DFT results

triclinic C₁₈H₁₁F₅ (space group P1̄, no. 2) by r²SCAN+rVV10 → mean atoms-in-molecules (AIM) basin volume for C 10.1 Å³, mean atoms-in-molecules (AIM) basin volume for H 6.8 Å³, mean atoms-in-molecules (AIM) basin volume for F 14.6 Å³
orthorhombic Gd₂SrO₄ (space group Pnma, no. 62), (100) slab, terminated by half a plane of Sr, with O, O and Gd beneath by r2SCAN → vertical relaxation of surface strontium (negative towards the centre of the slab) -0.24 angstrom
orthorhombic SnZnAsP (space group I2₁2₁2₁, no. 24), Sn vacancy, in the growth that favours it most by r²SCAN with HSE06 band edges → ΔH_f (E_F = E_VBM + E_g/2) 1.74 eV
rhombohedral Gd₂KH₂S₂ (space group R3̄m, no. 166) by r2SCAN → average volume per atom 20.3 A^3/atom
rhombohedral Zn₂AgSc₄Mg (space group R3̄m, no. 166), Hg on the Ag site, 14.3% Hg by r2SCAN → density of states within about 0.4 eV of the Fermi energy 0.768 states/eV per atom
orthorhombic GaRhRuY₂ (space group Imm2, no. 44) by r2SCAN → plasma frequency 3.76 eV, rms electron group velocity at E_F 4.60 ×10⁵ m/s, ρ_0λ product 16.9 ×10⁻¹⁶ Ω m², smallest principal plasma frequency 3.11 eV, maximum Drude plasma frequency 4.76 eV, electrical resistivity times electron mean free path (ρ·λ) for transport along the best axis 10.9 ×10⁻¹⁶ Ω m²
monoclinic Pb₂BaCs₂Se₄ (space group C2/m, no. 12) by r²SCAN+rVV10 → average volume per atom 37.2 A^3/atom
Ta3N5 (space group Cmcm), Ti on Ta's site, site 4c at 0 0.2 0.25, in equilibrium with the phases into which the crystal would decompose by r²SCAN with HSE06 band edges → ΔH_f (E_F = E_VBM + E_g/2) 1.78 eV
tetragonal BaLiSeH (space group P4/nmm, no. 129) by PBEsol → lowest optical phonon frequency at Γ (imaginary shown as negative) -167.7 cm-1, average high-frequency dielectric constant 5.342, zero-frequency electronic refractive index (directional average) 2.311, birefringence Δn (n_e − n_o) -0.061
monoclinic PuTl₂RbCl₈ (space group P2/m, no. 10) by r²SCAN+rVV10 → magnetic moment per atom 0.00 μB/atom
monoclinic ordered Zr₀.₅Ti₀.₅O₂ (space group P2/c, no. 13), mobile electrons by HSE06 + SOC → Seebeck coefficient S at T = 900 K and doping concentration 1e+18 cm⁻³ -816 uV/K, Seebeck coefficient S at T = 900 K and doping concentration 1e+19 cm⁻³ -618 uV/K, Seebeck coefficient S at T = 900 K and doping concentration 1e+20 cm⁻³ -420 uV/K, Seebeck coefficient S at T = 900 K and doping concentration 1e+21 cm⁻³ -226 uV/K
B-Ta2O5 (space group C2/c), interstitial F, in the growth that favours it most by r²SCAN with HSE06 band edges → ΔE_f(q = +3) with the Fermi energy at the VBM -1.51 eV, ΔE_f(q = +2) with the Fermi energy at the VBM -0.59 eV, ΔE_f(q = 0) with the Fermi energy at the VBM 3.54 eV, ΔE_f(q = -1) with the Fermi energy at the VBM 5.04 eV